Task: estimate the r2SCAN result for Nb2Mn3Ni in P63/mmc.
Answer: magnetization M 0.00 μB/atom

Q: What does r2SCAN give for Gd2MoO6 in I-42m?
A: The magnetization M is 0.00 μB/atom.